Simulation summary

At the r²SCAN linear response level, FeNaS2 [I-42d, No. 122] shows a magnon bandwidth from linear-response theory of 191 meV, a Weiss temperature from linear-response exchange parameters of -1436 K and a magnon velocity from linear response of 70.7 km/s. According to r²SCAN linear response, FeCoF6 [P4/mmm, No. 123] has a magnon bandwidth from linear-response theory of 112 meV, a Weiss temperature from linear-response exchange parameters of -663 K and a magnon velocity from linear response of 32.9 km/s. At the r²SCAN linear response level, KMnGaAs2 [I-4m2] shows a magnon bandwidth from linear-response theory of 94 meV, a Weiss temperature from linear-response exchange parameters of -547 K and a magnon velocity from linear response of 38.7 km/s.